Task: estimate the HSE06 result for zinc-blende CdSe.
Answer: valence band complexity factor Nv*K* from HSE06 1.9, smallest principal hole effective mass (HSE06) 0.70 m_e, maximum effective mass of holes over all directions with the HSE06 hybrid functional 0.70 m_e, min[E_VB1(k) − E_VB2(k)] for the top two valence bands near the VBM (HSE06) 0.00 eV, assured hole Fermi surface complexity factor (HSE06) 1.9 and assured DOS mass md* for holes from HSE06 1.06 m_e